Simulation summary

| Formula | Method | Remark | TO phonon frequency at Γ [cm-1] |
|---|---|---|---|
| rock-salt titanium(III) nitride | PET-OMat, harmonic, on a structure that the potential relaxed and DFT didn't | - | 487 |
| chalcopyrite AGS | HSE | the highest polar mode's | 360 |